First-principles data

Li2Cu2PaTe4 in No. 12 / r2SCAN+rVV10 / absolute value of the nuclear quadrupole coupling constant of copper 6.57 MHz / highest nuclear quadrupole resonance frequency of copper 3.70 MHz
Pb2B2O5 in No. 1, O-site C (C_{O}), 1a site at x = 0.9, y = 0.43, z = 0.41, growth conditions giving the lowest defect formation energy / r2SCAN with HSE06 band edges (remark: further charges may be stable) / formation energy in the +4 charge state with the Fermi level at the valence band maximum -3.80 eV / formation energy in the +3 charge state with the Fermi level at the valence band maximum -2.20 eV / formation energy in the +1 charge state with the Fermi level at the valence band maximum 2.00 eV / formation energy in the 0 charge state with the Fermi level at the valence band maximum 4.26 eV / formation energy in the -1 charge state with the Fermi level at the valence band maximum 6.81 eV
Sr2Ni3PdSb4 in No. 115 / r²SCAN / ratio of absorption cross-section to particle volume for a small sphere suspended in water at wavelengths of 400 to 700 nm 24 μm²/μm³ / ratio of absorption cross-section to particle volume for a small sphere suspended in water at wavelengths of 700 to 1350 nm 8.0 μm²/μm³
C11H13FN2O5 in No. 2 / r2SCAN+rVV10 / effective mass of electrons 6.10 m₀